First-principles data

B8 Bi1 Hf5 Tl1 (space group No. 156)
functional: PBEsol
volume of the conventional unit cell: 192.2 Å³
number of formula units Z: 1
volume per atom: 12.81 Å³